According to DFT-HSE06, Sn2CeTlBr8 [P2/m] has a calculated band-gap energy of 3.11 eV.
According to r2SCAN with HSE06 band edges, a Co gate on a-SiO2 (remark: a learned potential made the glass; doubtful) has a hole injection barrier of 5.004 eV.
At the r2SCAN+rVV10 level, MoWSe2S2 [P3m1] (at 600 kelvin) shows a third-order anharmonic force in classically sampled thermal configurations as a percent of the harmonic force of 17, a percentage share of four-phonon interactions in the scattering of heat-conducting phonons of 5 and a percentage contribution of tunneling to thermal conductivity of 0.00.
At the DFT (LDA) level, MgCs2H4 [I4/mmm] shows a low-frequency dielectric constant of 8.6.
According to SevenNet-l3i5 (machine-learned potential), Mo2Ti [Fd-3m] has a volume of 17.0 A^3/atom.
At the DFT-r2SCAN level, AlIn3Zn4Ba2 [P-4m2] shows a N(EF) of 0.40 per eV per atom.
According to PET-MAD-S 1.6 (machine-learned potential), CdZnAg2Au4 [I4/mmm] (under uniaxial strain of +3% in the [110] direction, other dimensions fixed) has a minimum optical phonon frequency ω_min at the Γ point (imaginary modes negative) of 43.00 cm^-1.
According to DFT-r2SCAN, Au2PtCd3 [P4/mmm] has a minimum optical phonon frequency ω_min at the Γ point (imaginary modes negative) of 42.80 cm^-1.
At the r2SCAN+rVV10 level, C6H18Cl2MnN18O4 [P3] shows a distance to the convex hull of 440 meV atom⁻¹, a cohesive energy Ec of 4.01 eV atom⁻¹ and a mass per unit volume of 1.94 g/cm³.
At the r2SCAN+U level, In2Nb6VCl18 [R-3] shows an average on-site force constant of In of 8 N/m, an average on-site force constant of Nb of 294 N/m, an average on-site force constant of V of 97 N/m and an average on-site force constant of Cl of 97 N/m.
According to r2SCAN+rVV10 with HSE06 band edges, rhombohedral Ca2PI(0001) grown on rhombohedral Al2O3(0001) has a valence band offset (Ca2PI relative to Al2O3) of 1.40 eV and a conduction band offset (Ca2PI relative to Al2O3) of -4.47 eV.
At the DFT-r2SCAN level, SnNiSc [Pnma] shows a N(EF) with SOC of 0.44 per eV per atom.
At the r2SCAN+U level, KNaV4O9·2H2O [C2/c] shows a bulk modulus B0 of 49 GPa.
According to r2SCAN+U shifted to the HSE06 gap, Ca(VO)2(PO4)2·4H2O [P1] has a threshold energy for direct absorption of 1 per micrometer of 3.99 eV, a calculated E_onset − Eg of 0.22 eV, a threshold energy for direct absorption of 10 per micrometer of 6.54 eV, a coefficient of direct absorption for 589 nm light of 0.00 per μm and an ideal solar conversion efficiency of a 0.5 micron thick PV cell without phonon-assisted absorption of 0.0 %.
At the r2SCAN with HSE06 band edges level, the Al(i) defect in zirconia [P4_2/nmc] (remark: further charges may be stable) shows a N_unpaired (q = +3) of 0.00, a N_unpaired (q = +2) of 1 and a N_unpaired (q = +1) of 0.00.
According to DFT-r2SCAN, AlIrCoZr [F-43m] has a magnitude of ms(Co) with SOC of 1.48 Bohr magnetons.